Simulation summary

* CuHg2BS4 (I-4), at 300 K: r2SCAN meta-GGA frequency below which phonons contribute 50% of κL 25 cm-1, frequency below which phonons contribute 90% of κL 167 cm-1